Calculated properties

PBEsol on HSE06 bands with spin–orbit coupling predicts that TiSiC₂ (space group P4̄m2) (-1.6% biaxial strain in the (110) plane) has an average hole drift mobility in the plane of strain at 300 K of 150.3 cm²/(V s).